Simulation summary

According to r2SCAN+U+rVV10, Mn5 O12 Sn1 in C2/m has a K_0 of 79 GPa.

At the DFT-r2SCAN level, Ho1 Ni2 Si2 in I4/mmm shows an ω_p (E ∥ a) of 4.7 eV and a Drude plasma energy ħω_p in the c direction of 6.0 eV.

According to DFT-r2SCAN, As1 Sb2 Te6 Tl3 in C2/m has a r²SCAN energy gap without spin-orbit interaction of 0.30 eV.

At the r2SCAN+rVV10 with HSE06 band edges level, O_{F} in F1 S2 Sb1 Sr1 in P-1 (2i site at (0.5, 0.25, 1.0), under the growth conditions most favorable for the defect) shows a formation energy (charge +3, Fermi level at VBM) of 1.13 eV, a formation energy (charge +1, Fermi level at VBM) of 0.53 eV and a formation energy (charge -1, Fermi level at VBM) of 2.86 eV.

At the PET-OMat-S (machine-learned potential) level, Ir3Co2 in R-3m (remark: without LO-TO splitting) shows a highest phonon wavenumber at q = 0 (without LO–TO splitting) of 257 cm-1.

According to r2SCAN+rVV10 with HSE06 band edges, Sr_{Ag} in Ag1 Nb1 Rb2 S4 in Fddd (remark: further charges may be stable) has an unpaired-spin count for q = +1 of 0.00 and an unpaired-spin count for q = 0 of 1.

According to r2SCAN+rVV10, Co1 Mn1 S2 in P-4m2 has a DOS within ~0.2 eV of E_F of 0.582 states/eV per atom and an average band velocity magnitude at E_F of 2.413 10⁵ m/s.

According to r2SCAN+rVV10, Ag1 Te2 Y1 in Amm2 has a real part of the dielectric constant at a wavelength of 633 nm of 9.1 and a dielectric loss factor ε″ at 633 nm wavelength of 7.7.